Simulation summary

Compound  Symmetry  Theory  Plasma frequency [eV]  Rms Fermi velocity [×10⁵ m/s]  Resistivity times mean free path [×10⁻¹⁶ Ω m²]  Lowest plasma frequency [eV]  Highest plasma frequency [eV]  Resistivity times mean free path along best axis [×10⁻¹⁶ Ω m²]
Cs3Rb2US6  C2/m, no. 12  r²SCAN+rVV10  0.63  0.77  108  0.31  0.85  62.7
Sc2NiAl4Si2  I4/mmm, no. 139  r²SCAN  3.72  5.26  19.5  1.91  4.35  14.4
NiGa2Al6  Immm  r²SCAN  5.04  8.26  16.9  4.79  5.34  15.6
HfZrCr4  F222, no. 22  r²SCAN  1.67  2.10  39.7  1.47  2.00  28.1